According to r2SCAN meta-GGA, MgNH [P6/m] has a hole effective mass in the ab plane of 30 m_e and a c-axis hole effective mass of 0.91 m_e.
According to r2SCAN meta-GGA, Mg16InAl12 [I-43m, no. 217] has a mass density of 2.39 g/cm3, a decomposition energy ΔEd (compound minus competing phases) of 30 meV atom⁻¹, a cohesive energy per atom of 2.52 eV/atom and a total DOS at the Fermi energy of 0.31 per eV per atom.
According to vdW-DF3-opt1, SrRu2O6 [P-31m, no. 162] has an average volume per atom of 13.4 Å³ per atom.
According to GGA-PBEsol, PdCdCu3 [C2/c, no. 15] (remark: without LO-TO splitting) has a highest Γ-point phonon frequency of 238 cm^-1.